Within r²SCAN, HfZrPt6 in R-3m is found to have a net magnetic moment of 0.00 μB per formula unit.
Within GGA-PBE, neptunium diboride (NpB2) in P6/mmm is found to have a net magnetic moment of 0.00 μB per formula unit.
Within r²SCAN, Li5Cr4CoO10 in R-3m (remark: another spin order may be lower) is found to have a net magnetic moment of 12.0 μB per formula unit.
Within HSE, Ir2CoNiAl4 in P4mm (remark: another spin order may be lower) is found to have a net magnetic moment of 1.36 μB per formula unit.
GdLaON in P2/m was studied in r²SCAN (remark: another spin order may be lower), where its net magnetic moment equals 6.96 μB per formula unit.
Within r²SCAN, AgCdInS3 in Cc is found to have a net magnetic moment of 0.00 μB per formula unit.
Within PBE0, RbSiF5 in Pnma is found to have a net magnetic moment of 0.00 μB per formula unit.
Within r²SCAN, BaPbP in P4/nmm is found to have a net magnetic moment of 0.00 μB per formula unit.
Ti7B3 in C2/m was studied in r²SCAN, where its net magnetic moment equals 0.00 μB per formula unit.
SrGeO3 in P-1 was studied in HSE, where its net magnetic moment equals 0.00 μB per formula unit.
β-chromic arsenate was studied in r2SCAN+U, where its net magnetic moment equals 3.0 μB per formula unit.
TaCo4Ga3 in I4/mmm was studied in GGA-PBEsol, where its net magnetic moment equals 2.24 μB per formula unit.
MnPtCoPd in P4mm was studied in vdW-DF-C09 (remark: not the ground state), where its net magnetic moment equals 6.37 μB per formula unit.
Within r²SCAN, SmAgUO5 in R3m (remark: 4f moments left out) is found to have a net magnetic moment of 0.00 μB per formula unit.
Within GGA-PBE, manganese diboride (MnB2) in P6/mmm (remark: not the ground state) is found to have a net magnetic moment of 1.82 μB per formula unit.
Ni3IrCo4 in C222 was studied in HISS (remark: doubtful: the cell isn't fully relaxed; another spin order may be lower), where its net magnetic moment equals 11.91 μB per formula unit.
Within r2SCAN+rVV10, CoSO3·5H2O in P1 (remark: the magnetic order is undecided) is found to have a net magnetic moment of 3.0 μB per formula unit.
Within r2SCAN+U, Co2As2O5 in P-1 is found to have a net magnetic moment of 3.00 μB per formula unit.
PbCu(CO3)2 in P-1 was studied in r²SCAN, where its net magnetic moment equals 0.00 μB per formula unit.
Sc3Al in P6_3/mmc was studied in GGA-PBE, where its net magnetic moment equals 0.86 μB per formula unit.
Al3RhO6 in R-3 was studied in r2SCAN+rVV10, where its net magnetic moment equals 0.00 μB per formula unit.
SrUN2 in R-3m was studied in r²SCAN (remark: the magnetic order is undecided), where its net magnetic moment equals 0.00 μB per formula unit.
Within GGA-PBEsol, ScTaFeCo in P4mm (remark: other calculations of this phase find no net moment) is found to have a net magnetic moment of 0.99 μB per formula unit.
AcPd2Pb in Fm-3m was studied in r2SCAN+rVV10, where its net magnetic moment equals 0.00 μB per formula unit.
Within r²SCAN, Y3Cu2Al7 in R-3m is found to have a net magnetic moment of 0.00 μB per formula unit.
K3AgZn2F9 in P-3m1 was studied in r²SCAN, where its net magnetic moment equals 1.00 μB per formula unit.
K4Pt5In3 in Amm2 was studied in r²SCAN, where its net magnetic moment equals 0.00 μB per formula unit.
Cs2K2Mn3O6 in C2/m was studied in r²SCAN, where its net magnetic moment equals 0.00 μB per formula unit.
stannite CuZn2InS4 in I-42m was studied in r2SCAN+rVV10, where its net magnetic moment equals 0.00 μB per formula unit.
Within r²SCAN, Be4Ga5Al3O16 in P-1 is found to have a net magnetic moment of 0.00 μB per formula unit.
MnGa3 in P4_2/mnm was studied in r²SCAN (remark: other calculations of this phase find no net moment), where its net magnetic moment equals 1.0 μB per formula unit.
Within GGA-PBE, Li6SeS2 in Immm is found to have a net magnetic moment of 0.00 μB per formula unit.